First-principles data

DFT-r2SCAN run on InNiSe2 in Cc finished: electronic density of states at the Fermi level N(EF) = 0.16 per eV per atom
DFT-r2SCAN run on MnCr3Ta2 in R-3m finished: electronic density of states at the Fermi level N(EF) = 0.81 per eV per atom